triclinic Al2Cd2ZnSe6 (space group P1, no. 1) by PET-MAD-S 1.6 (machine-learned potential) -> volume of the unit cell 289.8 Å³, number of formula units Z 1
normal spinel V2ZnO4 by PBEsol (remark: not the ground state) -> volume of the unit cell 576.9 Å³, number of formula units Z 8
Hg5S2Se2Te (space group I-4m2) by PBEsol -> volume of the unit cell 568.8 Å³, number of formula units Z 2
Hf2CPo (space group P63/mmc) by PBEsol -> volume of the unit cell (8 atoms) 143.5 Å³
rhombohedral BiTlPo2 (space group R-3m, no. 166) by r²SCAN+rVV10 -> volume of the unit cell (hexagonal axes, Z = 3) 439.1 Å³
tetragonal Ti3ZrGe2 (space group I4mm, no. 107) by PET-MAD-S 1.6 (machine-learned potential) -> volume of the unit cell 208.1 Å³, number of atoms in the cell 12, volume per atom 17.34 Å³
hexagonal Mn5HfO6 (space group P-6, no. 174) by r²SCAN (remark: not the ground state) -> volume of the unit cell (12 atoms) 141.8 Å³
CrV2O4 (space group Imma) by r²SCAN+U -> volume of the unit cell (28 atoms) 299.0 Å³, volume per atom 10.68 Å³
quadruple perovskite Mn4Cu3CeO12 by r²SCAN+U -> volume of the unit cell 392.8 Å³, number of formula units Z 2
orthorhombic GeCSi6 (space group Cmm2, no. 35) by r²SCAN -> volume of the unit cell (16 atoms) 300.2 Å³
UAu2Pb (space group P4/mmm) by r²SCAN -> volume of the unit cell (4 atoms) 94.32 Å³
tetragonal CuSc2N (space group I4mm, no. 107) by r²SCAN -> volume of the unit cell (40 atoms) 564.8 Å³